Simulation summary

crystal	space group	measured	theory	C$_V$ at 50 K [J/(mol K)]	C$_V$ at 100 K [J/(mol K)]	C$_V$ at 200 K [J/(mol K)]	C$_V$ at 298 K [J/(mol K)]	C$_V$ at 600 K [J/(mol K)]	C$_V$ at 1000 K [J/(mol K)]
Rb2PdH4	P42/mnm	-	r2SCAN meta-GGA	53.2	70.7	90.3	106.4	138.6	156.8
Lu$_3$RuO$_7$	Amm2	-	r2SCAN meta-GGA	43	98	175	216	256	267
bismuth titanate (Bi4Ti3O12)	Cc	-	r2SCAN meta-GGA	84	179	312	380	445	464
SrGaAlTe4	P4/nbm	-	r2SCAN+rVV10	81.9	128.8	158.9	166.6	172.9	173.6
Mg$_2$Al$_4$Si$_5$O$_{18}$	Cccm	heat capacity = 443.28 J/(mol K) (cordierite, 298 K)	r2SCAN meta-GGA	44	154	334	452	618	682
In$_2$SnO$_5$	Pnma	-	r2SCAN meta-GGA	29.6	72.0	128.0	156.8	186.4	194.4
TlYSe2	R-3m	-	r2SCAN+rVV10	49.6	79.2	93.6	96.8	99.2	99.6
Ca$_4$TaN$_4$	P$\bar{1}$	-	r2SCAN meta-GGA	27.9	83.7	152.1	182.7	211.5	219.6
CuFeV$_2$O$_7$	C2	-	r2SCAN+U	42	97	168	207	252	265
D03 Fe3Co	Fm-3m	-	r2SCAN meta-GGA	9.6	43.6	78.8	89.6	97.2	98.8
Sr$_3$GeTe$_4$	Pmn2$_1$	-	r2SCAN+rVV10	110.4	167.2	190.4	195.2	198.4	199.2
bismuth tantalate (BiTaO4)	Pnna	BiTaO4 (phase not stated): heat capacity = 119.3 J/(mol K) (298.15 K)	r2SCAN meta-GGA	26.4	57.0	97.2	117.6	139.2	145.8
Ti$_2$Nb$_2$C$_3$	C2/m	-	r2SCAN meta-GGA	9.8	42.7	95.9	126.7	159.6	168.7
antifluorite K2Se	Fm-3m	-	r2SCAN+rVV10	37.2	61.2	71.1	73.2	74.4	74.7
CaGe$_2$NbO$_7$	C2	-	r2SCAN meta-GGA	33	88	163	204	251	265
MoO(SO$_4$)	P$\bar{1}$	-	r2SCAN+U	18.2	46.9	88.2	113.4	150.5	164.5
Y$_2$Se$_2$S	Cmcm	-	r2SCAN meta-GGA	40.5	83.0	110.5	118.0	123.0	124.0
Cs$_2$LiPO$_4$	Cmc2$_1$	-	r2SCAN meta-GGA	51.2	84.8	123.2	147.2	180.0	192.0
K$_4$BaV$_2$S$_8$	Ibam	-	r2SCAN+rVV10	134	236	312	340	364	370
dehydrated K-natrolite (K$_2$Al$_2$Si$_3$O$_{10}$)	-	-	r2SCAN meta-GGA	63	126	216	279	367	401
ordered SnSe$_{1.5}$S$_{0.5}$	Pm	-	r2SCAN+rVV10	24.0	49.8	66.6	70.8	73.8	74.4
Cu$_3$ZnCr$_8$Se$_{16}$	R3m	-	r2SCAN meta-GGA	182	431	608	655	686	694
Ca2Mo3O8	P63mc	-	r2SCAN+U	32	94	194	248	302	316
Ca2AuBi	Fm-3m	-	r2SCAN+rVV10	55.2	81.2	94.4	97.2	99.2	99.6